Simulation summary

compound; symmetry; theory; remark; result
Ti5Nb2Mo5; C2/m; r2SCAN; -; cell volume V (Z = 2) 390.7 Å³
SrSi2; P-3m1, no. 164; PET-OMAD-S (machine-learned potential); -; "volume of the unit cell 67.76 Å³; number of formula units Z 1"
Co6PtNi; P-6m2, no. 187; r2SCAN; -; "cell volume 90.90 Å³; number of formula units Z 1"
stannite-type Cu2CdSiTe4; -; r2SCAN; -; "volume of the conventional unit cell 446.9 Å³; number of atoms in the cell 16"
Ga2B2AsP3; Pm; r²SCAN-L; -; "cell volume V 129.8 Å³; number of formula units Z 1"
Sr2Ag6In; P-3m1, no. 164; PBEsol; -; "unit cell volume 201.2 Å³; number of atoms in the cell 9"
chalcopyrite CuGaS2; -; r2SCAN; -; "conventional cell volume 297.3 Å³; number of atoms in the cell 16; volume per atom 18.58 Å³"
KNa2P; Fm-3m, no. 225; LDA; -; "cell volume 346.1 Å³; number of formula units Z 4; volume per atom 21.63 Å³"
HfNb3C2P2; P3m1, no. 156; HSE06; -; cell volume V (Z = 1) 110.0 Å³
LiMgPdSb; F-43m; r²SCAN+rVV10; -; volume of the unit cell (16 atoms) 272.0 Å³
Rb2SiF6; Fm-3m, no. 225; r2SCAN; -; "unit cell volume 589.7 Å³; number of formula units Z 4; volume per atom 16.38 Å³"
ZrAu2Ga; I4/mmm, no. 139; PBEsol; -; "unit cell volume 142.1 Å³; number of formula units Z 2"
TaTiMo2; Fm-3m, no. 225; PET-MAD-S 1.6 (machine-learned potential); -; "unit cell volume 263.1 Å³; number of formula units Z 4"
BaGeO; R-3m, no. 166; LDA; -; "unit cell volume (hexagonal axes, 18 atoms) 421.6 Å³; volume per atom 23.42 Å³"
NaCaP; Pnma; PBEsol; -; "conventional cell volume 288.7 Å³; number of formula units Z 4; volume per atom 24.06 Å³"
Ru2PS; Pmm2, no. 25; SevenNet-0 (machine-learned potential); doubtful: it relaxed to a cell whose proportions differ from the given one's by over 8%; "unit cell volume 58.49 Å³; number of formula units Z 1"
Li2Sn(OH)6·2H2O; P21/c; r2SCAN; -; cell volume (42 atoms) 344.8 Å³
WMo3S8; Pmm2, no. 25; PET-MAD-S 1.6+D3(BJ) (machine-learned potential); -; unit cell volume (12 atoms) 214.4 Å³
RhAl3; R-3m, no. 166; AM05; -; "cell volume (hexagonal axes) 180.1 Å³; number of formula units Z 3"
Mn3Cl8; C2/m; r²SCAN+U+rVV10; -; "conventional cell volume 489.3 Å³; number of formula units Z 2"
2H-WTe2; -; vdW-DF-cx; -; volume of the conventional unit cell (Z = 2) 148.7 Å³
Co2RhIr9; P4/mmm, no. 123; r2SCAN; -; "unit cell volume 164.6 Å³; number of atoms in the cell 12"
ZnWO4; P2/c; MACE-MPA-0 (machine-learned potential); -; volume of the conventional unit cell (12 atoms) 139.2 Å³
delafossite AgInO2; -; PBEsol; -; "volume of the conventional unit cell (hexagonal axes) 175.6 Å³; number of formula units Z 3"